{"formula": "KSr₂NSe", "sg": "P4/mmm, #123", "xc": "MS2", "unit-cell volume (5 atoms) [Å³]": 135.5}
{"formula": "AlTe", "sg": "Fm-3m, #225", "xc": "LAK", "unit-cell volume [Å³]": 204.3, "number of formula units Z": 4}
{"formula": "SrCdAsF", "sg": "P4/nmm, #129", "xc": "r2SCAN+rVV10", "unit-cell volume (8 atoms) [Å³]": 166.0}
{"formula": "Sr₂ScRuO₆", "sg": "R-3, #148", "xc": "PBE", "unit-cell volume (hexagonal axes) [Å³]": 390.2, "number of formula units Z": 3}